DFT results

BaSnTeO6 in P-31c, at 600 K by r2SCAN meta-GGA -> lattice heat conductivity 3.1 W m-1 K-1, lattice contribution to thermal conductivity in the isotopically pure limit 3.2 W m-1 K-1, κ_L at 100 nm grain size 2.7 W m-1 K-1, phononic thermal diffusivity 1.3 mm²/s, isochoric volumetric heat capacity 2.40 MJ/(m³ K), heat-capacity-weighted anharmonic linewidth-to-frequency ratio in percent 2.4
cubic intermetallic LiPt7 in #225 by r2SCAN meta-GGA -> bulk modulus B 242 GPa